Simulation summary

orthorhombic GeSe by LDA → unit cell volume (8 atoms) 172.8 Å³
Li4O(O2) (Pnma) by r2SCAN → unit cell volume 245.6 Å³, number of formula units Z 4
orthorhombic Al1 Fe2 Hf1 (Immm) by PBEsol → unit cell volume 105.4 Å³, number of formula units Z 2
orthorhombic Co1 Fe1 Mn5 Pt1 (Pmm2) by PET-OMat-S (machine-learned potential) → conventional cell volume 95.37 Å³, number of formula units Z 1
BaSr2IrO6 (C2/m) by PBEsol → unit-cell volume 311.8 Å³, number of atoms in the cell 20
triclinic Ca(OH)2·3H2O (P1) by r2SCAN+D3 → unit cell volume 106.4 Å³, number of formula units Z 1
cubic Ir1 Mn1 Sn1 (F-43m) by PBEsol → volume of the unit cell 222.4 Å³, number of atoms in the cell 12, volume per atom 18.53 Å³
tetragonal Ba2 Ga7 Zn1 (P-4m2) by r2SCAN → volume of the unit cell (Z = 1) 221.5 Å³
monoclinic La1 S4 Tl2 Y1 (P2/m) by BEEF-vdW → cell volume (Z = 1) 229.3 Å³
Bi4Te4SeS (P2/m) by MACE-MPA-0+D3(BJ) (machine-learned potential) → unit cell volume 315.0 Å³, number of formula units Z 1, volume per atom 31.50 Å³
orthorhombic ordered Cs0.5Rb0.5Au (Pmmn) by PBE → unit cell volume 385.8 Å³, number of atoms in the cell 8
Ge3SbGaTe6 (R3m) by rVV10 → unit cell volume (hexagonal axes) 997.1 Å³, number of atoms in the cell 33